Computed values

| formula | space group | theory | elastic modulus C33 [GPa] | elastic modulus C44 [GPa] | highest zone-center phonon frequency of the computed cell [cm⁻¹] | isotropic Poisson ratio (VRH) | speed of sound (longitudinal, polycrystalline) [km/s] | transverse sound velocity vt of the polycrystalline aggregate [km/s] |
|---|---|---|---|---|---|---|---|---|
| MoCo6Ga | P4/mmm, tetragonal | DFT (PBEsol) | 392.2 | 197.1 | 283.3 | 0.276 | 6.739 | 3.749 |